Nb3 Pt2 Rh3 (space group Pmmm) | r2SCAN | resistivity times mean free path along worst axis 22.2 ×10⁻¹⁶ Ω m²
Ce1 Ir2 P2 Th1 (space group P-3m1) | r2SCAN | resistivity times mean free path along worst axis 39.6 ×10⁻¹⁶ Ω m²
Ag1 Cl6 Cu2 Pd1 (space group P-1) | r2SCAN+U+rVV10 | resistivity times mean free path along worst axis 84.9 ×10⁻¹⁶ Ω m² | spin polarisation of current 100 %
ordered TiPtGa0.5Al0.5 (space group P-6m2) | r2SCAN | resistivity times mean free path along worst axis 21.2 ×10⁻¹⁶ Ω m²
Ca3 Sn3 Zn2 (space group Cmcm) | r2SCAN | resistivity times mean free path along worst axis 120 ×10⁻¹⁶ Ω m²
Ag1 Au1 Bi1 (space group P4/nmm) | r2SCAN | resistivity times mean free path along worst axis 13.3 ×10⁻¹⁶ Ω m²
Al2 Si1 Sr2 (space group C2/m) | r2SCAN | resistivity times mean free path along worst axis 203 ×10⁻¹⁶ Ω m²
In3 Mg1 Sn4 Sr2 (space group P-4m2) | r2SCAN | resistivity times mean free path along worst axis 113 ×10⁻¹⁶ Ω m²
Ba1 Mg2 Zn3 (space group Cmcm) | r2SCAN | resistivity times mean free path along worst axis 21.6 ×10⁻¹⁶ Ω m²
La2Rh3InAs4 (space group P-4m2) | r2SCAN | resistivity times mean free path along worst axis 39.3 ×10⁻¹⁶ Ω m²
Cu1 Nb1 Si1 (space group Pnma) | r2SCAN | resistivity times mean free path along worst axis 63.6 ×10⁻¹⁶ Ω m²
La2 Sn4 Y3 (space group P21/c) | r2SCAN | resistivity times mean free path along worst axis 79.5 ×10⁻¹⁶ Ω m²
Fe5 Ga7 Sc1 (space group Imm2) | r2SCAN | resistivity times mean free path along worst axis 24.6 ×10⁻¹⁶ Ω m² | spin polarisation of current 50 %
Ag1 C4 Ca3 O12 (space group C2) | r2SCAN | resistivity times mean free path along worst axis 242 ×10⁻¹⁶ Ω m² | spin polarisation of current -100 %
PbBi2O6 (space group P42/mnm) | r2SCAN | resistivity times mean free path along worst axis 57.5 ×10⁻¹⁶ Ω m²
ordered Cr2In0.5Al0.5C (space group P-6m2) | r2SCAN | resistivity times mean free path along worst axis 112 ×10⁻¹⁶ Ω m² | spin polarisation of current 21 %